{"formula": "CdPo", "sg": "F-43m, no. 216", "case": "electron transport", "xc": "r²SCAN with spin–orbit coupling", "remark": "The undoped crystal's own electrons and holes change the coefficient by 10 μV/K or more up to 10¹⁸ per cm³ at 300 K, up to 10¹⁹ at 600 K and up to 10¹⁹ at 900 K, and the second set's often at heavier doping and lower temperature too. Those values hang on the gap, and on giving electrons and holes the same relaxation time. r2SCAN can close a real gap. HSE06 gives these bands no gap", "900 K Seebeck coefficient when doped to 1e+18 carriers per cubic centimeter [μV K⁻¹]": -47, "900 K Seebeck coefficient when doped to 1e+19 carriers per cubic centimeter [μV K⁻¹]": -76, "900 K Seebeck coefficient when doped to 1e+20 carriers per cubic centimeter [μV K⁻¹]": -82}
{"formula": "Ba3Ga2Sb4", "sg": "C2/m", "case": "electrons", "xc": "HSE06 with spin–orbit coupling", "900 K Seebeck coefficient when doped to 1e+21 carriers per cubic centimeter [μV K⁻¹]": -26}
{"formula": "Sr2Cu2ZnO2Se2", "sg": "I4/mmm", "case": "holes", "xc": "r²SCAN with spin–orbit coupling", "remark": "The undoped crystal's own electrons and holes change the coefficient by 10 μV/K or more up to 10¹⁸ per cm³ at 900 K, and the second set's often at heavier doping and lower temperature too. Those values hang on the gap, and on giving electrons and holes the same relaxation time. r2SCAN usually makes a gap too narrow. HSE06 gives these bands a gap of 1.86 eV", "900 K Seebeck coefficient when doped to 1e+18 carriers per cubic centimeter [μV K⁻¹]": 708, "900 K Seebeck coefficient when doped to 1e+19 carriers per cubic centimeter [μV K⁻¹]": 549, "900 K Seebeck coefficient when doped to 1e+20 carriers per cubic centimeter [μV K⁻¹]": 353, "900 K Seebeck coefficient when doped to 1e+21 carriers per cubic centimeter [μV K⁻¹]": 166}
{"formula": "La2MgO4", "sg": "I4/mmm", "case": "holes", "xc": "HSE06 with spin–orbit coupling", "900 K Seebeck coefficient when doped to 1e+18 carriers per cubic centimeter [μV K⁻¹]": 814, "900 K Seebeck coefficient when doped to 1e+19 carriers per cubic centimeter [μV K⁻¹]": 616, "900 K Seebeck coefficient when doped to 1e+20 carriers per cubic centimeter [μV K⁻¹]": 419, "900 K Seebeck coefficient when doped to 1e+21 carriers per cubic centimeter [μV K⁻¹]": 229}
{"formula": "BiCa2Ba2SbO", "sg": "I4mm, no. 107", "case": "electron transport", "xc": "HSE06 with spin–orbit coupling", "900 K Seebeck coefficient when doped to 1e+18 carriers per cubic centimeter [μV K⁻¹]": -83, "900 K Seebeck coefficient when doped to 1e+19 carriers per cubic centimeter [μV K⁻¹]": -243, "900 K Seebeck coefficient when doped to 1e+20 carriers per cubic centimeter [μV K⁻¹]": -117}
{"formula": "WScN3", "sg": "P21/m, no. 11", "case": "valence-band holes", "xc": "HSE06 with spin–orbit coupling", "900 K Seebeck coefficient when doped to 1e+18 carriers per cubic centimeter [μV K⁻¹]": 812, "900 K Seebeck coefficient when doped to 1e+19 carriers per cubic centimeter [μV K⁻¹]": 614, "900 K Seebeck coefficient when doped to 1e+20 carriers per cubic centimeter [μV K⁻¹]": 416, "900 K Seebeck coefficient when doped to 1e+21 carriers per cubic centimeter [μV K⁻¹]": 223}
{"formula": "Sr3TeSe2", "sg": "P-3m1", "case": "holes", "xc": "HSE06 with spin–orbit coupling", "900 K Seebeck coefficient when doped to 1e+18 carriers per cubic centimeter [μV K⁻¹]": 594, "900 K Seebeck coefficient when doped to 1e+19 carriers per cubic centimeter [μV K⁻¹]": 397, "900 K Seebeck coefficient when doped to 1e+20 carriers per cubic centimeter [μV K⁻¹]": 211, "900 K Seebeck coefficient when doped to 1e+21 carriers per cubic centimeter [μV K⁻¹]": 84}
{"formula": "LuYO4", "sg": "Cm, no. 8", "case": "valence-band holes", "xc": "r²SCAN with spin–orbit coupling", "900 K Seebeck coefficient when doped to 1e+18 carriers per cubic centimeter [μV K⁻¹]": 848, "900 K Seebeck coefficient when doped to 1e+19 carriers per cubic centimeter [μV K⁻¹]": 650, "900 K Seebeck coefficient when doped to 1e+20 carriers per cubic centimeter [μV K⁻¹]": 452, "900 K Seebeck coefficient when doped to 1e+21 carriers per cubic centimeter [μV K⁻¹]": 260}